First-principles data

| Formula | Symmetry | Functional | Atomic volume [Å³ per atom] |
|---|---|---|---|
| ZnV2Nb3 | Cmmm, no. 65 | DFT-r2SCAN | 15.8 |
| ULa2Ba3P6 | C2/m, no. 12 | r²SCAN+rVV10 | 29.3 |
| ordered CuSe1.5S0.5 | Pm, no. 6 | DFT-r2SCAN | 18.8 |
| Pd2LaMgLi | I-4m2, no. 119 | OFR2 | 19.9 |